Calculated properties

La2RhAl3 [R-3m]
functional: r2SCAN meta-GGA
stiffness matrix element C11: 138 GPa
stiffness matrix element C12: 48.5 GPa
stiffness matrix element C13: 64.3 GPa
stiffness matrix element C33: 139 GPa
stiffness matrix element C44: 51.3 GPa
stiffness matrix element C14: -4.0 GPa

Ag1 Hg1 Pd2 [#123]
functional: DFT-LDA
calculated band gap Eg: 0.00 eV

La3 Ni1 Si3 [#12]
functional: r2SCAN meta-GGA
orbital-resolved DOS at EF for La 5d (eV⁻¹ per La atom): 0.53
orbital-resolved DOS at EF for La 4f (eV⁻¹ per La atom): 0.061
orbital-resolved DOS at EF for Ni 3d (eV⁻¹ per Ni atom): 0.41
orbital-resolved DOS at EF for Si 3p (eV⁻¹ per Si atom): 0.20

SiN2 [Pa-3], +2.4% biaxial strain in the (001) plane
functional: HSE06 hybrid DFT
remark: doubtful
mh* (harmonic average over directions): 0.678 m_e